Computed values

Compound	Space group	System	experiment	Functional	Remark	Result
perovskite calcium hafnium sulfide	-	at 300 K	-	DFT-r2SCAN	-	κ$_{lat}$ (a axis) 2.5 W/(m·K); lattice thermal conductivity along the b axis 2.5 W/(m·K); κ$_{L}$ along c 2.3 W/(m·K)
AgMnCr4S8	F-43m	at 600 K	-	DFT-r2SCAN	metallic, and in good metals electrons carry most of the heat; the lattice part leaves out scattering by electrons, so may be too high	lattice contribution to the thermal conductivity 3.8 W/(m·K); isotopically pure κ$_{ph}$ 3.8 W/(m·K); κ$_{L}$ at 100 nm grain size 2.3 W/(m·K); phonon thermal diffusivity 1.8 mm²/s; C$_{V}$/V 2.17 MJ/(m³ K); C$_{v}$-weighted anharmonic phonon linewidth as % of frequency 1.8
Rb2PtC2	P-3m1	at 600 K	-	DFT-r2SCAN	-	lattice contribution to the thermal conductivity 2.9 W/(m·K); isotopically pure κ$_{ph}$ 2.9 W/(m·K); κ$_{L}$ at 100 nm grain size 2.7 W/(m·K); phonon thermal diffusivity 2.0 mm²/s; C$_{V}$/V 1.45 MJ/(m³ K); C$_{v}$-weighted anharmonic phonon linewidth as % of frequency 6.6
CuHgInTe3	Cm	at 300 K	-	r2SCAN+rVV10	-	lattice contribution to the thermal conductivity 1.8 W/(m·K); isotopically pure κ$_{ph}$ 1.8 W/(m·K); κ$_{L}$ at 100 nm grain size 0.99 W/(m·K); phonon thermal diffusivity 1.4 mm²/s; C$_{V}$/V 1.29 MJ/(m³ K); C$_{v}$-weighted anharmonic phonon linewidth as % of frequency 3.6
CmHBr$_{2}$	P6$_{3}$/mmc	at 300 K	-	r2SCAN+rVV10	-	κ$_{lat}$ (a axis) 12 W/(m·K); lattice thermal conductivity along the b axis 12 W/(m·K); κ$_{L}$ along c 1.1 W/(m·K)
ZnGa$_{2}$Te$_{3}$S	P1	at 300 K	-	r2SCAN+rVV10	-	κ$_{lat}$ (a axis) 6.6 W/(m·K); lattice thermal conductivity along the b axis 6.5 W/(m·K); κ$_{L}$ along c 7.5 W/(m·K)
GaCrS$_{3}$	Pnma	at 600 K	-	DFT-r2SCAN	-	κ$_{lat}$ (a axis) 4.1 W/(m·K); lattice thermal conductivity along the b axis 15 W/(m·K); κ$_{L}$ along c 4.8 W/(m·K)
CaAs$_{2}$	P2$_{1}$/m	at 300 K	-	DFT-r2SCAN	-	lattice contribution to the thermal conductivity 3.4 W/(m·K); isotopically pure κ$_{ph}$ 3.4 W/(m·K); κ$_{L}$ at 100 nm grain size 2.4 W/(m·K); phonon thermal diffusivity 2.0 mm²/s; C$_{V}$/V 1.71 MJ/(m³ K); C$_{v}$-weighted anharmonic phonon linewidth as % of frequency 1.8
tetragonal lithium lutetium fluoride	-	at 300 K	thermal conductivity 6 W/(m K) (scheelite, 300 K)	DFT-r2SCAN	-	lattice contribution to the thermal conductivity 5.3 W/(m·K); isotopically pure κ$_{ph}$ 5.3 W/(m·K); κ$_{L}$ at 100 nm grain size 3.5 W/(m·K); phonon thermal diffusivity 1.8 mm²/s; C$_{V}$/V 3.02 MJ/(m³ K); C$_{v}$-weighted anharmonic phonon linewidth as % of frequency 2.3
Y2GeO5	C2/c	at 300 K	-	DFT-r2SCAN	-	κ$_{lat}$ (a axis) 3.3 W/(m·K); lattice thermal conductivity along the b axis 3.4 W/(m·K); κ$_{L}$ along c 3.0 W/(m·K)
TeSe$_{2}$	C2	at 600 K	-	r2SCAN+rVV10	-	κ$_{lat}$ (a axis) 0.52 W/(m·K); lattice thermal conductivity along the b axis 0.75 W/(m·K); κ$_{L}$ along c 1.8 W/(m·K)
Nb$_{2}$Pd$_{3}$Se$_{8}$	Pbam	at 300 K	-	DFT-r2SCAN	-	lattice contribution to the thermal conductivity 8.4 W/(m·K); isotopically pure κ$_{ph}$ 8.7 W/(m·K); κ$_{L}$ at 100 nm grain size 4.6 W/(m·K); phonon thermal diffusivity 5.1 mm²/s; C$_{V}$/V 1.66 MJ/(m³ K); C$_{v}$-weighted anharmonic phonon linewidth as % of frequency 0.69
tsumgallite (gallium oxyhydroxide)	-	at 300 K	-	DFT-r2SCAN	-	κ$_{lat}$ (a axis) 8.7 W/(m·K); lattice thermal conductivity along the b axis 18 W/(m·K); κ$_{L}$ along c 9.7 W/(m·K)
B8CuDy2O16	P21/c, no. 14	at 600 kelvin	-	DFT-r2SCAN	-	lattice contribution to the thermal conductivity 2.7 W/(m·K); isotopically pure κ$_{ph}$ 2.7 W/(m·K); κ$_{L}$ at 100 nm grain size 2.5 W/(m·K); phonon thermal diffusivity 0.78 mm²/s; C$_{V}$/V 3.43 MJ/(m³ K); C$_{v}$-weighted anharmonic phonon linewidth as % of frequency 3.8
SbAsTe$_{3}$	C2/m	at 300 K	-	r2SCAN+rVV10	-	κ$_{lat}$ (a axis) 0.66 W/(m·K); lattice thermal conductivity along the b axis 1.8 W/(m·K); κ$_{L}$ along c 1.1 W/(m·K)
Ba2ScO3F	I4mm	at 300 K	-	DFT-r2SCAN	-	κ$_{lat}$ (a axis) 4.5 W/(m·K); lattice thermal conductivity along the b axis 4.5 W/(m·K); κ$_{L}$ along c 2.8 W/(m·K)
BaIn2O4	P21/m	at 300 K	-	DFT-r2SCAN	-	κ$_{lat}$ (a axis) 7.4 W/(m·K); lattice thermal conductivity along the b axis 6.3 W/(m·K); κ$_{L}$ along c 4.2 W/(m·K)
FeV(PO$_{4}$)$_{2}$F$_{2}$	P-1	at 600 K	-	r2SCAN+U	-	lattice contribution to the thermal conductivity 3.2 W/(m·K); isotopically pure κ$_{ph}$ 3.2 W/(m·K); κ$_{L}$ at 100 nm grain size 2.8 W/(m·K); phonon thermal diffusivity 1.0 mm²/s; C$_{V}$/V 3.12 MJ/(m³ K); C$_{v}$-weighted anharmonic phonon linewidth as % of frequency 4.5
K$_{2}$LiCoH$_{6}$	P-3m1	at 300 K	-	DFT-r2SCAN	-	lattice contribution to the thermal conductivity 7.5 W/(m·K); isotopically pure κ$_{ph}$ 7.6 W/(m·K); κ$_{L}$ at 100 nm grain size 5.6 W/(m·K); phonon thermal diffusivity 4.6 mm²/s; C$_{V}$/V 1.64 MJ/(m³ K)
AlSnO3	P-31m	at 300 K	-	DFT-r2SCAN	-	lattice contribution to the thermal conductivity 22 W/(m·K); isotopically pure κ$_{ph}$ 22 W/(m·K); κ$_{L}$ at 100 nm grain size 8.9 W/(m·K); phonon thermal diffusivity 10 mm²/s; C$_{V}$/V 2.12 MJ/(m³ K); C$_{v}$-weighted anharmonic phonon linewidth as % of frequency 0.99
Ba3Mg2Cu2P4	P-3m1	at 600 K	-	DFT-r2SCAN	-	κ$_{lat}$ (a axis) 1.4 W/(m·K); lattice thermal conductivity along the b axis 1.4 W/(m·K); κ$_{L}$ along c 1.1 W/(m·K)
HfGeTe$_{4}$	Cmc2$_{1}$	at 600 K	-	r2SCAN+rVV10	-	κ$_{lat}$ (a axis) 3.1 W/(m·K); lattice thermal conductivity along the b axis 0.49 W/(m·K); κ$_{L}$ along c 1.2 W/(m·K)
A-lanthanum oxide	-	at 300 K	-	DFT-r2SCAN	-	lattice contribution to the thermal conductivity 3.9 W/(m·K); isotopically pure κ$_{ph}$ 3.9 W/(m·K); κ$_{L}$ at 100 nm grain size 3.1 W/(m·K); phonon thermal diffusivity 1.8 mm²/s; C$_{V}$/V 2.18 MJ/(m³ K); C$_{v}$-weighted anharmonic phonon linewidth as % of frequency 3.9
quartz-type boron phosphate	P3$_{1}$21	at 600 K	-	DFT-r2SCAN	-	κ$_{lat}$ (a axis) 5.2 W/(m·K); lattice thermal conductivity along the b axis 5.2 W/(m·K); κ$_{L}$ along c 9.7 W/(m·K)